When Ga₅AlP₆ in R3 is calculated with r²SCAN+rVV10, the unit cell volume (hexagonal axes) is 725.6 Å³ and the number of formula units Z is 3. We ran MACE-MPA-0+D3(BJ) (machine-learned potential) on GaAs and found that its unit-cell volume is 182.7 Å³, its number of formula units Z is 4 and its volume per atom is 22.84 Å³. When CaTiCl₆ in R3̄ is calculated with SevenNet-l3i5 (machine-learned potential), the unit-cell volume (hexagonal axes) is 635.7 Å³ and the number of formula units Z is 3. When Hf₃ZrO₈ in P4̄m2 is calculated with PET-MAD-S 1.6 (machine-learned potential), the cell volume is 133.8 Å³, the number of formula units Z is 1 and the volume per atom is 11.15 Å³. When MgYAu2 in Amm2 is calculated with DFT (PBEsol), the unit cell volume (8 atoms) is 170.2 Å³ and the volume per atom is 21.27 Å³. When Ca3HgCl8 in R-3m is calculated with r²SCAN+rVV10, the cell volume V (hexagonal axes) is 967.3 Å³ and the number of formula units Z is 3. When RuIrGeTi in P4mm is calculated with DFT (PBEsol), the volume of the conventional unit cell is 56.75 Å³ and the number of atoms in the cell is 4. When LuAl(BO3)2 in R-3 is calculated with r2SCAN meta-GGA, the conventional cell volume (hexagonal axes) is 284.4 Å³ and the number of formula units Z is 3. We ran SCAN on Pb2ZrTiO6 in Pmm2 and found that its unit cell volume is 137.3 Å³ and its number of atoms in the cell is 10. We ran r2SCAN meta-GGA on Fe₇Co₃Al₁₀ in P4/mmm and found that its cell volume is 244.2 Å³, its number of formula units Z is 1 and its volume per atom is 12.21 Å³. When ScAl₂ in P6₃/mmc is calculated with r2SCAN meta-GGA, the conventional cell volume (12 atoms) is 215.6 Å³. We ran CHGNet 0.3.0 (machine-learned potential) on In in Im-3m and found that its unit cell volume (2 atoms) is 56.27 Å³.